First-principles data

r2SCAN, quasi-harmonic to first order, at constant pressure, with the electrons' part, if any run on ZrMo2N4 [Cc] finished: Cp(300 K) from r2SCAN = 120.4 J/(mol K)
DFT (LDA) run on hexagonal zinc selenide (ZnSe) finished: frequency of the lowest Γ-point optical mode (negative values denote imaginary frequencies) = 55.70 1/cm, average linear thermal expansion coefficient at room temperature = 6.508 ppm/K, CTE perpendicular to c at room temperature = 6.671 ppm/K, c-axis coefficient of thermal expansion (CTE) at room temperature = 6.184 ppm/K, thermodynamic Grüneisen parameter γth at room temperature = 0.769, CP(T = 300 K) = 47.34 J/(mol K); vs experiment: ZnSe (F-43m): linear thermal expansion coefficient 7.1 10⁻⁶/K (300 K), linear thermal expansion coefficient 7.1 10⁻⁶/K (273 K), linear thermal expansion coefficient 7.57 10⁻⁶/K (CVD material), heat capacity 49 J/(mol K) (polycrystal, CVD); ZnSe (zincblende, F-43m): Grüneisen parameter 0 (low-temperature limit, from thermal expansion)
r2SCAN+rVV10 run on Ca4As2Se [Fd-3m] finished: CV at 50 K = 54.6 J/(mol K), CV at 100 K = 116.2 J/(mol K), CV at 200 K = 155.4 J/(mol K), CV at 298 K = 165.9 J/(mol K), CV at 600 K = 172.2 J/(mol K), CV at 1000 K = 173.6 J/(mol K)
PBEsol+DMFT run on Ti2Cd [I4/mmm] finished: electronic heat capacity coefficient = 6.255 mJ/(mol K²)
r2SCAN+rVV10 run on PtSe4 [P21/c] finished: energy above the convex hull = 64 meV atom⁻¹, cohesion energy = 3.59 eV/atom, electronic density of states at the Fermi level N(EF) = 0.21 per eV per atom, unrenormalized Sommerfeld coefficient γ0 = 2.50 mJ/(mol K²), density ρ = 7.46 g cm⁻³, ΔHf (incl. SOC) = -0.197 eV/atom
DFT-r2SCAN run on BaY2Ag3 [P4/mmm] finished: energy above the convex hull = 37 meV atom⁻¹, cohesion energy = 3.42 eV/atom, electronic density of states at the Fermi level N(EF) = 0.72 per eV per atom, unrenormalized Sommerfeld coefficient γ0 = 10.20 mJ/(mol K²), density ρ = 6.64 g cm⁻³
DFT-r2SCAN run on Sc4RhPdCu2 [R-3m] finished: energy above the convex hull = 8 meV atom⁻¹, cohesion energy = 4.80 eV/atom, electronic density of states at the Fermi level N(EF) = 0.58 per eV per atom, unrenormalized Sommerfeld coefficient γ0 = 10.96 mJ/(mol K²), density ρ = 6.25 g cm⁻³
PBEsol+DMFT run on CaLaCo4P4 [P4/mmm], (101) face, slab thickness = 14.2 Å finished: electronic heat capacity coefficient = 35.45 mJ/(mol K²)
DFT-r2SCAN run on MgRh2Sb [Fm-3m] finished: energy above the convex hull = 67 meV atom⁻¹, cohesion energy = 4.33 eV/atom, electronic density of states at the Fermi level N(EF) = 0.54 per eV per atom, unrenormalized Sommerfeld coefficient γ0 = 5.12 mJ/(mol K²), density ρ = 9.30 g cm⁻³, ΔHf (incl. SOC) = -0.534 eV/atom
r2SCAN+rVV10 run on Zr2InBi2 [P4/mbm] finished: energy above the convex hull = 105 meV atom⁻¹, cohesion energy = 4.28 eV/atom, electronic density of states at the Fermi level N(EF) = 0.55 per eV per atom, unrenormalized Sommerfeld coefficient γ0 = 6.45 mJ/(mol K²), density ρ = 9.45 g cm⁻³, ΔHf (incl. SOC) = -0.322 eV/atom
PET-OMAD-S (machine-learned potential) run on InAlPAs [R3m] finished: frequency of the lowest Γ-point optical mode (negative values denote imaginary frequencies) = 56.51 1/cm, average linear thermal expansion coefficient at room temperature = 4.274 ppm/K, CTE perpendicular to c at room temperature = 5.175 ppm/K, c-axis coefficient of thermal expansion (CTE) at room temperature = 2.474 ppm/K, thermodynamic Grüneisen parameter γth at room temperature = 0.542, CP(T = 300 K) = 89.72 J/(mol K)
PBEsol+DMFT run on MnCo3Pd [Imm2], (010)-plane biaxial strain: -3.6% finished: electronic heat capacity coefficient = 49.945 mJ/(mol K²)